Simulation summary

NpRh2Tl2S6 (space group C2/m) was studied in r²SCAN shifted to the HSE06 gap, where its long-wavelength refractive index equals 3.17, its clamped-ion dielectric permittivity ε(∞) equals 10.1, its refractive index n (λ = 589 nm) equals 3.82, its Δn (long-wavelength limit) equals 0.049, its refractive-index anisotropy at 589 nm equals 0.234 and its E_onset (direct absorption, α = 1/μm) equals 1.73 eV.

Within r²SCAN shifted to the HSE06 gap, CsAmMo2O8 (space group Pccm) is found to have a long-wavelength refractive index of 1.91, a clamped-ion dielectric permittivity ε(∞) of 3.64, a refractive index n (λ = 589 nm) of 1.94, a Δn (long-wavelength limit) of 0.037, a refractive-index anisotropy at 589 nm of 0.042 and an Abbe number of 37.

RaLa2MnS5 (space group I4/mcm) was studied in r²SCAN+rVV10 shifted to the HSE06 gap, where its long-wavelength refractive index equals 2.53, its clamped-ion dielectric permittivity ε(∞) equals 6.38, its refractive index n (λ = 589 nm) equals 2.72, its Δn (long-wavelength limit) equals 0.016, its refractive-index anisotropy at 589 nm equals 0.035 and its E_onset (direct absorption, α = 1/μm) equals 2.51 eV.

VNpBa2O6 (space group Fm-3m) was studied in r²SCAN shifted to the HSE06 gap, where its long-wavelength refractive index equals 2.44, its clamped-ion dielectric permittivity ε(∞) equals 5.95, its E_onset (direct absorption, α = 1/μm) equals 2.02 eV, its theoretical absorption threshold measured from the band-gap energy equals 0.22 eV and its E_onset (direct absorption, α = 10/μm) equals 2.09 eV.

BaLaAgO3 (space group P21/m) was studied in r²SCAN shifted to the HSE06 gap, where its long-wavelength refractive index equals 2.01, its clamped-ion dielectric permittivity ε(∞) equals 4.03, its refractive index n (λ = 589 nm) equals 2.07, its Δn (long-wavelength limit) equals 0.047, its refractive-index anisotropy at 589 nm equals 0.062 and its Abbe number equals 20.

Within r²SCAN shifted to the HSE06 gap, TmNdLi2Se4 (space group P2/m) is found to have a long-wavelength refractive index of 2.49, a clamped-ion dielectric permittivity ε(∞) of 6.19, a refractive index n (λ = 589 nm) of 2.68, a Δn (long-wavelength limit) of 0.118, a refractive-index anisotropy at 589 nm of 0.163 and an E_onset (direct absorption, α = 1/μm) of 3.15 eV.

Na3Pm2HoSe6 (space group C2/m) was studied in r²SCAN+rVV10 shifted to the HSE06 gap, where its long-wavelength refractive index equals 2.38, its clamped-ion dielectric permittivity ε(∞) equals 5.68, its refractive index n (λ = 589 nm) equals 2.55, its Δn (long-wavelength limit) equals 0.138, its refractive-index anisotropy at 589 nm equals 0.188 and its Abbe number equals 10.

SmTl3Sb2Se6 (space group C2/m) was studied in r²SCAN+rVV10 shifted to the HSE06 gap, where its long-wavelength refractive index equals 3.72, its clamped-ion dielectric permittivity ε(∞) equals 13.8, its refractive index n (λ = 589 nm) equals 5.02, its Δn (long-wavelength limit) equals 0.061, its refractive-index anisotropy at 589 nm equals 0.135 and its E_onset (direct absorption, α = 1/μm) equals 1.57 eV.

Within r²SCAN shifted to the HSE06 gap, K2RuO6H6 (space group P-1) is found to have a long-wavelength refractive index of 1.77, a clamped-ion dielectric permittivity ε(∞) of 3.15, a refractive index n (λ = 589 nm) of 1.84, a Δn (long-wavelength limit) of 0.058, a refractive-index anisotropy at 589 nm of 0.104 and an E_onset (direct absorption, α = 1/μm) of 2.50 eV.

C12H30N8O6Pt (space group P-1) was studied in r²SCAN+rVV10 shifted to the HSE06 gap, where its long-wavelength refractive index equals 1.75, its clamped-ion dielectric permittivity ε(∞) equals 3.06, its refractive index n (λ = 589 nm) equals 1.80, its Δn (long-wavelength limit) equals 0.365, its refractive-index anisotropy at 589 nm equals 0.452 and its Abbe number equals 17.

Within r²SCAN shifted to the HSE06 gap, MgSrAsH (space group P4/nmm) is found to have a long-wavelength refractive index of 2.60, a clamped-ion dielectric permittivity ε(∞) of 6.76, a refractive index n (λ = 589 nm) of 2.89, a Δn (long-wavelength limit) of 0.042, a refractive-index anisotropy at 589 nm of 0.127 and an E_onset (direct absorption, α = 1/μm) of 2.39 eV.

Y2AgKF8 (space group Pmmm) was studied in r²SCAN shifted to the HSE06 gap, where its long-wavelength refractive index equals 1.52, its clamped-ion dielectric permittivity ε(∞) equals 2.31, its refractive index n (λ = 589 nm) equals 1.53, its Δn (long-wavelength limit) equals 0.004, its refractive-index anisotropy at 589 nm equals 0.004 and its Abbe number equals 85.

Within r²SCAN+U+rVV10 shifted to the HSE06 gap, MgCo2Cl6 (space group C2/m) is found to have a long-wavelength refractive index of 1.75, a clamped-ion dielectric permittivity ε(∞) of 3.05, a refractive index n (λ = 589 nm) of 1.77, a Δn (long-wavelength limit) of 0.017, a refractive-index anisotropy at 589 nm of 0.020 and an Abbe number of 36.

Within r²SCAN shifted to the HSE06 gap, W2CuDyO8 (space group P-1) is found to have a long-wavelength refractive index of 2.23, a clamped-ion dielectric permittivity ε(∞) of 4.99, a refractive index n (λ = 589 nm) of 2.38, a Δn (long-wavelength limit) of 0.299, a refractive-index anisotropy at 589 nm of 0.432 and an E_onset (direct absorption, α = 1/μm) of 2.58 eV.

Within r²SCAN+rVV10 shifted to the HSE06 gap, AcYNa2S4 (space group P2/m) is found to have a long-wavelength refractive index of 2.19, a clamped-ion dielectric permittivity ε(∞) of 4.79, a refractive index n (λ = 589 nm) of 2.29, a Δn (long-wavelength limit) of 0.106, a refractive-index anisotropy at 589 nm of 0.128 and an Abbe number of 16.

Within r²SCAN+rVV10 shifted to the HSE06 gap, PuInK2Br6 (space group P21/c) is found to have a long-wavelength refractive index of 1.83, a clamped-ion dielectric permittivity ε(∞) of 3.37, a refractive index n (λ = 589 nm) of 1.89, a Δn (long-wavelength limit) of 0.025, a refractive-index anisotropy at 589 nm of 0.028 and an E_onset (direct absorption, α = 1/μm) of 2.84 eV.

SrAs (space group Immm) was studied in r²SCAN+rVV10 shifted to the HSE06 gap, where its long-wavelength refractive index equals 2.62, its clamped-ion dielectric permittivity ε(∞) equals 6.89, its refractive index n (λ = 589 nm) equals 2.93, its Δn (long-wavelength limit) equals 0.344, its refractive-index anisotropy at 589 nm equals 0.563 and its E_onset (direct absorption, α = 1/μm) equals 1.31 eV.

Na4LiCo3O8 (space group C2/m) was studied in r²SCAN+U shifted to the HSE06 gap, where its long-wavelength refractive index equals 2.34, its clamped-ion dielectric permittivity ε(∞) equals 5.47, its refractive index n (λ = 589 nm) equals 2.60, its Δn (long-wavelength limit) equals 0.408, its refractive-index anisotropy at 589 nm equals 0.629 and its E_onset (direct absorption, α = 1/μm) equals 2.37 eV.

Within r²SCAN+rVV10 shifted to the HSE06 gap, MgSr2Br6 (space group P21/c) is found to have a long-wavelength refractive index of 1.86, a clamped-ion dielectric permittivity ε(∞) of 3.45, a refractive index n (λ = 589 nm) of 1.89, a Δn (long-wavelength limit) of 0.013, a refractive-index anisotropy at 589 nm of 0.013 and an Abbe number of 35.

C13H8Br3CuN2O (space group Pc) was studied in r²SCAN+rVV10 shifted to the HSE06 gap, where its long-wavelength refractive index equals 1.97, its clamped-ion dielectric permittivity ε(∞) equals 3.87, its refractive index n (λ = 589 nm) equals 2.08, its Δn (long-wavelength limit) equals 0.376, its refractive-index anisotropy at 589 nm equals 0.489 and its E_onset (direct absorption, α = 1/μm) equals 2.62 eV.

Within r²SCAN shifted to the HSE06 gap, Be2BaGe2O7 (space group Pmn21) is found to have a long-wavelength refractive index of 1.75, a clamped-ion dielectric permittivity ε(∞) of 3.05, a refractive index n (λ = 589 nm) of 1.76, a Δn (long-wavelength limit) of 0.030, a refractive-index anisotropy at 589 nm of 0.031 and an Abbe number of 59.

RbCu2(SO4)2(OH)·H2O (space group Cm) was studied in r²SCAN shifted to the HSE06 gap, where its long-wavelength refractive index equals 1.66, its clamped-ion dielectric permittivity ε(∞) equals 2.75, its refractive index n (λ = 589 nm) equals 1.68, its Δn (long-wavelength limit) equals 0.111, its refractive-index anisotropy at 589 nm equals 0.127 and its Abbe number equals 39.

Within r²SCAN shifted to the HSE06 gap, PuCeK2O6 (space group Fm-3m) is found to have a long-wavelength refractive index of 2.17, a clamped-ion dielectric permittivity ε(∞) of 4.70, a refractive index n (λ = 589 nm) of 2.29, an E_onset (direct absorption, α = 1/μm) of 2.56 eV, a theoretical absorption threshold measured from the band-gap energy of 0.14 eV and an E_onset (direct absorption, α = 10/μm) of 3.26 eV.

Within r²SCAN+U+rVV10 shifted to the HSE06 gap, GaFe2Cl8 (space group Cm) is found to have a long-wavelength refractive index of 1.93, a clamped-ion dielectric permittivity ε(∞) of 3.72, a refractive index n (λ = 589 nm) of 1.93, a Δn (long-wavelength limit) of 0.202, a refractive-index anisotropy at 589 nm of 0.102 and an E_onset (direct absorption, α = 1/μm) of 1.52 eV.